Computed values

At the DFT (r2SCAN) level, Rb2ClF (space group P4/mmm) (remark: doubtful: it includes the strain energy of another functional's geometry) shows an energy of mixing from RbCl and RbF in the Fm-3m structure of 108.3 meV/atom.